Calculated properties

defect wurtzite C₂HN₃, at 600 K by DFT (r2SCAN) → 50% quantile of the κL-weighted phonon frequency distribution for a 100 nm grain size 262 1/cm
TlScGeBr₆ in P312 by DFT (LDA) → reciprocal of the direction-averaged inverse hole effective mass 1.743 m_0